First-principles data

Task: estimate the DFT-LDA result for TaN in Pm-3m.
Answer: near-Fermi-level density of states (DOS, window half-width ≈ 0.2 eV) 0.716 states/eV per atom

Task: estimate the r²SCAN result for Pd2AuGe4 in R-3m.
Answer: density of states at the Fermi level with spin-orbit coupling 0.34 per eV per atom

Task: estimate the r²SCAN+DMFT at 600 K with a fixed double counting result for FeCoGa2 in P4/mmm.
Answer: proportion of states on the magnetic ions at the poorer edge of the DMFT band gap, defined as 0 if the gap is absent or set by a broad band 0.00 %

Task: estimate the r²SCAN result for Ti8Ga2C3N3 in P-3m1.
Answer: Re(ε) at 633 nm -4.0 and absorptive part ε_2 of the complex permittivity for 633 nm light 26

Task: estimate the r²SCAN result for Mn2AlPb in I4mm (on the lattice of Mn2AlGe).
Answer: lowest zone-center optical phonon frequency (negative if imaginary) 82.84 cm-1

Q: What does r²SCAN+U give for TmCrO3 in Pnma?
A: The 1D u_rms(Tm) at 0 K is 0.030 angstrom, the 1D u_rms(Cr) at 0 K is 0.034 angstrom and the 1D u_rms(O) at 0 K is 0.052 angstrom.

Q: What does r²SCAN give for CuPt-ordered Ga0.5Al0.5As in R3m?
A: The length of lattice vector a is 4.012 angstrom, the c is 19.65 angstrom, the crystallographic density D_x is 4.485 g/cm3, the mean NN distance is 2.455 angstrom, the minimum first-shell coordination distance d_min of Ga is 2.458 angstrom and the maximum first-shell Ga–neighbour separation r_max is 2.459 angstrom.

Task: estimate the HSE result for SrRh2B2 in Fddd.
Answer: near-Fermi-level density of states (DOS, window half-width ≈ 0.2 eV) 0.118 states/eV per atom

Task: estimate the r²SCAN+rVV10 result for Ba2CdO2Br2 in C2/m.
Answer: conduction-band effective mass 0.43 mₑ

Task: estimate the r²SCAN+rVV10 result for BaSnSb in P-6m2.
Answer: average volume per atom 36.0 Å³/atom

Q: What does r²SCAN+rVV10 give for La(111) [Fm-3m] deposited on AgScO2(01-12) [R-3m]?
A: The shortest interatomic distance across the interface is 2.32 angstrom and the interfacial dipole is 0.11 eV.

Task: estimate the r²SCAN result for K2SnF8 in C2/m.
Answer: average Bader volume of K 21.1 Å^3, average Bader volume of Sn 9.2 Å^3 and average Bader volume of F 16.7 Å^3

Q: What does r²SCAN+rVV10 give for C10H6CdN10O6 in C2/c?
A: The V_zz(Cd) is 1.50 ×10²¹ V/m² and the asymmetry parameter of the electric field gradient at Cd is 0.10.

Task: estimate the GGA-PBEsol result for PoAlGaSe4 in I-4 (remark: without LO-TO splitting).
Answer: highest phonon wavenumber at q = 0 (without LO–TO splitting) 372 cm-1

Task: estimate the rMS-RPBEl result for CrNi3S4 in P-43m.
Answer: near-Fermi-level density of states (DOS, window half-width ≈ 0.4 eV) 0.647 states/eV per atom, spin polarization around the Fermi energy -28.58 % and maximum local spin moment 0.357 Bohr magnetons

Task: estimate the r²SCAN result for La2Mn3FeGe4 in P-4m2.
Answer: logarithmic volume derivative of the magnetic moment 0.60 and bulk modulus −V(∂P/∂V) 80.9 GPa